Calculated properties

Pb2YUS6 [R3] by r2SCAN+rVV10 -> mean Bader charge on lead atoms 1.14 e, mean Bader charge on yttrium atoms 2.04 e, mean Bader charge on uranium atoms 2.20 e, mean Bader charge on sulfur atoms -1.09 e
Sr2ScRhO5 [Cmc21] by r2SCAN -> mean Bader charge on strontium atoms 1.58 e, mean Bader charge on scandium atoms 2.00 e, mean Bader charge on rhodium atoms 1.20 e, mean Bader charge on oxygen atoms -1.27 e
YMoON2 [P1] by r2SCAN -> mean Bader charge on yttrium atoms 2.15 e, mean Bader charge on molybdenum atoms 2.19 e, mean Bader charge on oxygen atoms -1.35 e, mean Bader charge on nitrogen atoms -1.49 e
Ta2MoRh [Fm-3m] by r2SCAN -> mean Bader charge on tantalum atoms 1.00 e, mean Bader charge on molybdenum atoms -0.61 e, mean Bader charge on rhodium atoms -1.38 e